With r2SCAN+rVV10, we obtain for Nb$_5$Te$_4$ in I4/m a formation energy per atom of -0.5 eV atom⁻¹.
With r2SCAN+U, we obtain for NaCoFeO4 in Pc a formation energy per atom of -1.4 eV atom⁻¹.
With DFT-r2SCAN, we obtain for TiMnSi in P$\bar{6}$2m (NM calculation) a formation energy per atom of -0.6 eV atom⁻¹.
With r2SCAN+rVV10, we obtain for Rb5Sc3Mo2S10 in C2/m a formation energy per atom of -1.6 eV atom⁻¹.
With DFT-r2SCAN, we obtain for Ba$_3$Ti$_3$O$_6$(BO$_3$)$_2$ in P31m (NM calculation) a formation energy per atom of -3.2 eV atom⁻¹.
Calculations on LiSi$_2$N$_3$ in Cmc2$_1$ with DFT-HSE06 yield a formation energy per atom of -1.2 eV atom⁻¹.
With DFT-r2SCAN, we obtain for Cu$_2$AsPS$_2$ in C222$_1$ a formation energy per atom of -0.2 eV atom⁻¹.
With PET-OMAD-S (machine-learned potential), we obtain for δ-hafnium nitride a formation energy per atom of -1.9 eV atom⁻¹. Measurements on HfN (Fm-3m) find a formation enthalpy of -88.24 kcal/mol (cubic).
With r2SCAN+rVV10, we obtain for Rb$_3$U$_2$Cl$_9$ in R$\bar{3}$c a formation energy per atom of -2.3 eV atom⁻¹.
With DFT (LDA), we obtain for KNaTe in P4/nmm (remark: doubtful: it includes the strain energy of another functional's geometry) a formation energy per atom of -1.0 eV atom⁻¹.
Calculations on Hf3Ta3SiAs2 in P-62m with DFT-PBEsol yield a formation energy per atom of -0.7 eV atom⁻¹.
Calculations on Li$_4$(BH$_4$)Cl$_3$ in P6$_3$mc with DFT-r2SCAN yield a formation energy per atom of -1.2 eV atom⁻¹.